First-principles data

[PBE+rVV10L] cubic Mn [Fm-3m] (remark: doubtful): unit cell volume (4 atoms) = 42.38 Å³
[DFT (PBE)] tetragonal PbSe [I4_1/a]: unit cell volume (32 atoms) = 1017 Å³
[PET-OMAD-S (machine-learned potential)] tetragonal MgHgS2 [I4_1/amd]: unit cell volume = 306.0 Å³, number of formula units Z = 4
[HSE06 hybrid DFT] orthorhombic LiCuS [Cmme]: unit cell volume (Z = 4) = 207.8 Å³
[r²SCAN+rVV10] monoclinic MoCrO5S [Pm]: unit cell volume = 133.5 Å³, number of formula units Z = 1, volume per atom = 16.69 Å³
[MACE-MPA-0 (machine-learned potential)] trigonal TaWN [P31m]: unit cell volume = 117.0 Å³, number of atoms in the cell = 9
[DFT (PBEsol)] monoclinic La2Ti2O7: unit cell volume = 549.1 Å³, number of atoms in the cell = 44, volume per atom = 12.48 Å³
[BEEF-vdW] monoclinic KHSe [P2_1/m] (remark: doubtful: it relaxed to a cell whose proportions differ from the given one's by over 8%): unit cell volume (Z = 2) = 167.1 Å³
[r2SCAN meta-GGA] monoclinic Li2MnCrO4 [C2/c]: unit cell volume (Z = 4) = 284.2 Å³
[r²SCAN+rVV10] monoclinic CrMnAsF [P2/m]: unit cell volume = 933.8 Å³, number of formula units Z = 16, volume per atom = 14.59 Å³
[r2SCAN meta-GGA] YNi2Si2 [P4/nmm]: unit cell volume (10 atoms) = 146.5 Å³
[r2SCAN meta-GGA] orthorhombic Ca3Cu4Ge4 [Immm]: unit cell volume = 418.4 Å³, number of formula units Z = 2
[MACE-MPA-0 (machine-learned potential)] monoclinic NiRh2Te4 [Cm]: unit cell volume (Z = 2) = 309.3 Å³, volume per atom = 22.09 Å³
[r2SCAN meta-GGA] orthorhombic U2ZrS5 [Pnma]: unit cell volume (Z = 4) = 678.1 Å³
[r2SCAN meta-GGA] MnRhSb [P4/nmm]: unit cell volume (Z = 2) = 110.3 Å³
[HSE06 hybrid DFT] orthorhombic Lu2Pd5B4 [Fmmm]: unit cell volume = 593.3 Å³, number of atoms in the cell = 44